We ran MACE-MPA-0 (machine-learned potential) on yttrium oxide (P6/mmm) and found that its cell volume (Z = 1) is 95.48 Å³.

We ran MS-PBEl on iron platinum (P4/nmm) (remark: doubtful: it relaxed to a cell whose proportions differ from the given one's by over 8%) and found that its cell volume is 54.37 Å³ and its number of atoms in the cell is 4.